{"compound": "Cs3RbPb5Po(CO3)4F4", "space_group": "R3m", "method": "HSE06 with spin-orbit coupling", "bandgap calculated using HSE06 with SOC [eV]": 1.05, "HSE06 spin-splitting energy ΔE at the VBM [meV]": 1068, "valley splitting energy at the top of the valence band with the HSE06 hybrid functional [meV]": 1068, "HSE06 lowest direct band gap minus fundamental band gap, both including spin–orbit coupling [eV]": 0.00}